{"formula": "(100)-oriented Ni4Au2Si7 surface", "sg": "C2/m", "case": "top layer Au, then Si", "xc": "r²SCAN", "directionally averaged tensile surface stress [N/m]": 1.8}
{"formula": "FeCoNiPt", "sg": "Pmm2", "case": "superlattice period 1 + 1", "xc": "EAM (force field)", "compression modulus [GPa]": 185}
{"formula": "RbLaMo2O8", "sg": "P4/nnc", "xc": "r²SCAN", "highest LO frequency of the IR-active modes [cm-1]": 927}
{"formula": "KBiSnCl6", "sg": "P42nm", "xc": "r2SCAN+rVV10", "shortest Bi–Cl bond length [angstrom]": 2.71, "shortest Sn–Cl bond length [angstrom]": 2.81, "shortest K–Cl bond length [angstrom]": 3.01}
{"formula": "Pd3(AsO4)2", "sg": "P-1", "xc": "r2SCAN shifted to the HSE06 gap", "refractive index n at 40° from [010] (λ = 589 nm)": 2.03, "n at 589 nm along the indicatrix axis 20° from the crystallographic c axis": 2.19, "refractive index for 589 nm light polarised at an angle of 47° to the a-axis": 2.41}
{"formula": "RbGd(SeO4)2", "sg": "C2/m", "xc": "r²SCAN", "density of states effective mass for electrons [m0]": 0.44, "NC (300 K) [per cm³]": 7.2e+18, "separation between the lowest conduction band and the next one of the same spin [eV]": 1.15, "separation between Ec↑ and Ec↓ [eV]": 0.10, "effective mass of holes [m0]": 7.5, "density of states effective mass of holes [m0]": 11}
{"formula": "YRh2Al9", "sg": "I41/amd", "xc": "r²SCAN", "real part ε1 of the complex permittivity for 633 nm light": -1.5, "imaginary dielectric function ε2(633 nm)": 31}
{"formula": "SrNiPdBi2", "sg": "P21/m", "xc": "r²SCAN", "reflectance trough wavelength [nm]": 500, "reflectivity at the dip [%]": 30}
{"formula": "TiSnSe4", "sg": "P-1", "case": "Hf substitutional on Sn, 1/4 substitution", "xc": "optB88-vdW", "remark": "doubtful: the cells may differ in a second way, such as a distortion that only some of them made, so their differences needn't come from the stated change", "DOS near EF (about ±0.4 eV) [states/eV per atom]": 0.305}
{"formula": "AgInSeS", "sg": "Cc", "xc": "HSE06 + spin-orbit coupling", "electrical conductivity per relaxation time σ/τ of the undoped material in its most conductive direction at 900 K [×10¹⁸ per Ω m s]": 0.0027, "σ2/τ (undoped, 900 K) [×10¹⁸ per Ω m s]": 0.0027, "undoped conductivity-to-relaxation-time ratio in the third most conductive principal direction at 900 K [×10¹⁸ per Ω m s]": 0.0024}
{"formula": "Ba2ScVO6", "sg": "Fm-3m", "xc": "r2SCAN shifted to the HSE06 gap", "long-wavelength refractive index": 2.35, "high-frequency relative permittivity": 5.50, "real refractive index (589 nm)": 2.51, "photon energy hν at the 1 per micron onset of direct absorption [eV]": 3.00, "calculated offset of the absorption onset above the band gap [eV]": 0.30, "photon energy hν at the 10 per micron onset of direct absorption [eV]": 3.20}
{"formula": "CsGdP4O12", "sg": "P21/c", "case": "600 K", "xc": "r²SCAN", "upper cut-off frequency enclosing 50% of the integrated spectral thermal conductivity κ(ω) [cm-1]": 47, "upper cut-off frequency enclosing 90% of the integrated spectral thermal conductivity κ(ω) [cm-1]": 582}
{"formula": "LaPdAuSi2", "sg": "I-4m2", "xc": "r²SCAN", "DOS(EF) [per eV per atom]": 0.36}
{"formula": "BaAgCrTeO6", "sg": "R3", "xc": "r²SCAN", "formation energy [eV atom⁻¹]": -1.68}
{"formula": "BaMg3Se4", "sg": "Pm-3m", "xc": "r²SCAN", "harmonic mean of the directional hole effective masses [m0]": 0.394}
{"formula": "(0001)-oriented La2RhSi3 surface", "sg": "P6/mmm", "case": "top layer half a plane of La, then RhSi3", "xc": "r²SCAN", "E_vac − EF [eV]": 1.76}
{"formula": "PdAl5", "sg": "I4/mcm", "case": "Zn substitutional on Pd, 1/8 substitution", "xc": "r²SCAN", "length of lattice vector a [angstrom]": 6.338, "unit-cell edge length c [angstrom]": 10.04, "mean dopant-site bond length (CN = 10) [angstrom]": 2.650, "ΔV/V (per-atom volumes) [%]": 0.148}
{"formula": "NbWIrPt", "sg": "Pmmm", "xc": "r²SCAN", "elastic constant C44 [GPa]": 199, "elastic constant C55 [GPa]": 197, "elastic constant C66 [GPa]": 254}
{"formula": "La4MnZn", "sg": "C2/m", "xc": "r²SCAN", "Zn quadrupolar coupling magnitude [MHz]": 5.40, "frequency of the uppermost Zn NQR line [MHz]": 1.58}
{"formula": "LaRhPdSn", "sg": "P-6m2", "xc": "r²SCAN", "width of the hyperbolic frequency range [eV]": 0.00, "mean imaginary part of the interband dielectric function from 800 to 2500 nm": 22}
{"formula": "Hf2TaNbCr8", "sg": "P-4m2", "case": "superlattice period 2 + 2", "xc": "r²SCAN", "volume per atom [A^3/atom]": 14.1}
{"formula": "LiYPtPb", "sg": "F-43m", "xc": "LDA", "harmonic mean of the directional hole effective masses [m0]": 0.227}
{"formula": "Rb3Cu2HgF9", "sg": "C2", "xc": "r2SCAN+U", "Cu-site Vzz [×10²¹ V/m²]": -23.6, "electric field gradient asymmetry η at the copper nucleus": 0.54, "Cu quadrupolar coupling magnitude [MHz]": 125, "frequency of the uppermost Cu NQR line [MHz]": 65.7}
{"formula": "Pt2TlSn", "sg": "Pmmn", "xc": "r²SCAN", "5s orbital population per Sn atom (occupied states)": 1.4, "occupied Sn 5s band centre relative to EF [eV]": -7.80, "5p orbital population per Sn atom (occupied states)": 2.4, "occupied Sn 5p band centre relative to EF [eV]": -3.97}
{"formula": "CaZrIrO6", "sg": "P-31c", "xc": "r2SCAN + spin-orbit coupling", "MAE density [MJ/m³]": 7.18, "magnetic anisotropy ΔE [meV per magnetic atom]": 5.4}
{"formula": "Mg2Sn3O8", "sg": "P63mc", "case": "600 K", "xc": "r²SCAN", "median heat-carrier MFP [nm]": 42, "median group velocity of heat-carrying phonons [km/s]": 3.2, "median phonon lifetime (heat-carrying modes) [ps]": 11}
{"formula": "Y2PdGa2", "sg": "P4/mbm", "xc": "r²SCAN", "bare plasma frequency ωpl [eV]": 3.28, "root-mean-square Fermi velocity [×10⁵ m/s]": 3.85, "electrical resistivity times electron MFP [×10⁻¹⁶ Ω m²]": 18.6, "lowest plasma frequency ωp [eV]": 2.62, "maximum plasma energy ħω_p [eV]": 4.30, "resistivity–mean free path product along the best axis [×10⁻¹⁶ Ω m²]": 10.5}
{"formula": "Ba3Lu4O9", "sg": "R3", "case": "electrons", "xc": "HSE06 + spin-orbit coupling", "thermopower S with 1e+18 carriers/cm³ at 600 K [uV/K]": -513, "thermopower S with 1e+19 carriers/cm³ at 600 K [uV/K]": -319, "thermopower S with 1e+20 carriers/cm³ at 600 K [uV/K]": -156, "thermopower S with 1e+21 carriers/cm³ at 600 K [uV/K]": -83}
{"formula": "double perovskite LiLa2IrO6", "xc": "r²SCAN", "hole effective mass at 7° from the c axis [m0]": 13, "mh* (7° from a*) [m0]": 37}
{"formula": "Y5Ni2Cu", "sg": "I4/mcm", "xc": "r²SCAN", "volume per atom [A^3/atom]": 23.2}
{"formula": "Pmc21 AlInN2(110) [wurtzite (10-10)] on P-3m1 AgScSe2(10-10)", "xc": "r2SCAN+rVV10 with HSE06 band edges", "hole barrier from AlInN2 into AgScSe2 [eV]": -1.47, "electron barrier from AgScSe2 into AlInN2 [eV]": -0.31}
{"formula": "film of Rh(001) on N-terminated Ta2N(−12−11) (ε-Fe2N structure)", "xc": "r2SCAN+rVV10", "remark": "this method failed its lab check", "W_sep [J/m²]": 4.75, "adhesion work (no more than twice the surface energy of the metal) [J/m²]": 4.75, "equilibrium contact angle [deg]": 57}